{"compound": "InAs/In0.625Ga0.375As0.625Sb0.375 heterojunction on InAs(001)", "method": "HSE06 + SOC", "conduction band offset of In0.625Ga0.375As0.625Sb0.375 with respect to InAs [eV]": 0.247, "valence band offset of InAs with respect to In0.625Ga0.375As0.625Sb0.375 [eV]": -0.293, "computed E_g(InAs) [eV]": 0.300, "computed E_g(In0.625Ga0.375As0.625Sb0.375) [eV]": 0.254}
{"compound": "MgS0.25Se0.625Te0.125/MgS0.125Se0.75Te0.125 heterojunction on InP(001)", "method": "HSE06 + SOC", "conduction band offset of MgS0.125Se0.75Te0.125 with respect to MgS0.25Se0.625Te0.125 [eV]": -0.004, "valence band offset of MgS0.25Se0.625Te0.125 with respect to MgS0.125Se0.75Te0.125 [eV]": -0.049, "computed E_g(MgS0.25Se0.625Te0.125) [eV]": 3.125, "computed E_g(MgS0.125Se0.75Te0.125) [eV]": 3.071}
{"compound": "KNb0.5Sb0.5O3/PbHf0.75Ti0.25O3 heterojunction on KNbO3(001)", "method": "a dielectric-dependent hybrid + SOC", "remark": "this method failed a lab check: barrier for electrons", "conduction band offset of PbHf0.75Ti0.25O3 with respect to KNb0.5Sb0.5O3 [eV]": -0.178}
{"compound": "InAs/In0.75Ga0.25As on InAs(001)", "method": "HSE06 + SOC", "conduction band offset of In0.75Ga0.25As with respect to InAs [eV]": 0.00239, "valence band offset of InAs with respect to In0.75Ga0.25As [eV]": -0.0766, "computed E_g(InAs) [eV]": 0.300, "computed E_g(In0.75Ga0.25As) [eV]": 0.226}
{"compound": "β-In0.25Ga1.75O3/β-Al0.25Ga1.75O3 heterojunction on β-Al0.25Ga1.75O3(010)", "method": "a dielectric-dependent hybrid + SOC", "conduction band offset of β-Al0.25Ga1.75O3 with respect to β-In0.25Ga1.75O3 [eV]": 0.481, "computed E_g(β-In0.25Ga1.75O3) [eV]": 4.877, "computed E_g(β-Al0.25Ga1.75O3) [eV]": 5.310}
{"compound": "GaAs0.6875Sb0.3125/GaAs0.375Sb0.625 heterojunction on InP(110)", "method": "HSE06 + SOC", "conduction band offset of GaAs0.375Sb0.625 with respect to GaAs0.6875Sb0.3125 [eV]": 0.299, "valence band offset of GaAs0.6875Sb0.3125 with respect to GaAs0.375Sb0.625 [eV]": -0.204, "computed E_g(GaAs0.6875Sb0.3125) [eV]": 0.549, "computed E_g(GaAs0.375Sb0.625) [eV]": 0.645}
{"compound": "Si0.75Ge0.25/Si0.96875Sn0.03125 heterojunction on Si0.75Ge0.25(001)", "method": "HSE06 + SOC", "conduction band offset of Si0.96875Sn0.03125 with respect to Si0.75Ge0.25 [eV]": -0.133, "valence band offset of Si0.75Ge0.25 with respect to Si0.96875Sn0.03125 [eV]": 0.095, "computed E_g(Si0.75Ge0.25) [eV]": 1.020, "computed E_g(Si0.96875Sn0.03125) [eV]": 0.982}
{"compound": "Cd0.375Mg0.625Se0.0625Te0.9375/Hg0.3125Cd0.625Mg0.0625Se0.0625Te0.9375 heterojunction on CdTe(001)", "method": "HSE06 + SOC", "conduction band offset of Hg0.3125Cd0.625Mg0.0625Se0.0625Te0.9375 with respect to Cd0.375Mg0.625Se0.0625Te0.9375 [eV]": -0.944, "valence band offset of Cd0.375Mg0.625Se0.0625Te0.9375 with respect to Hg0.3125Cd0.625Mg0.0625Se0.0625Te0.9375 [eV]": -0.477, "computed E_g(Cd0.375Mg0.625Se0.0625Te0.9375) [eV]": 2.158, "computed E_g(Hg0.3125Cd0.625Mg0.0625Se0.0625Te0.9375) [eV]": 0.737}